Compound & Space group & Method & Result \\
\hline
Ba3GeS4 & R3m & r2SCAN & volume of the unit cell (hexagonal axes, 24 atoms) 756.0 Å³ \\
hexagonal Na3Sb & - & MACE-MPA-0 (machine-learned potential) & unit-cell volume 234.5 Å³; number of formula units Z 2 \\
Ba4Pt4Ga6SnPb & P1 & r2SCAN & cell volume V (Z = 1) 398.2 Å³ \\
Al3P2Sb & Immm & MACE-MPA-0 (machine-learned potential) & unit cell volume (12 atoms) 223.8 Å³ \\
BaCoRh4P2 & No. 71 & PBEsol & cell volume 244.6 Å³; number of formula units Z 2 \\
Ca5La3Cu8O16 & No. 123 & r2SCAN+U & volume of the conventional unit cell (32 atoms) 399.7 Å³; volume per atom 12.49 Å³ \\
RbReN3Cl5 & No. 2 & r2SCAN+rVV10 & cell volume V 461.4 Å³; number of formula units Z 2 \\
Cs2Ba3(P2O7)2 & No. 19 & optB86b-vdW & cell volume V (Z = 4) 1614 Å³ \\
TiNb2N & P4/nmm & HSE12s & unit cell volume (8 atoms) 111.1 Å³ \\
Sn3GeSi & No. 160 & HSE06 & cell volume V (hexagonal axes) 879.2 Å³; number of atoms in the cell 30 \\
Ti5CoAs2 & No. 140 & r2SCAN & volume of the conventional unit cell (32 atoms) 488.3 Å³ \\
Cs2NH5 & No. 8 & PBEsol & unit cell volume 312.0 Å³; number of formula units Z 2 \\
NaLaSn2(P2S6)2 & No. 1 & r2SCAN & cell volume V 464.0 Å³; number of atoms in the cell 20; volume per atom 23.20 Å³ \\
perovskite CaTcO3 & - & r2SCAN & cell volume 231.8 Å³; number of atoms in the cell 20 \\
SbTeI & F-43m & r2SCAN+rVV10 & unit-cell volume 1812 Å³; number of atoms in the cell 48 \\
Fr3KBr3Cl & No. 38 & r2SCAN & volume of the conventional unit cell (Z = 2) 746.6 Å³ \\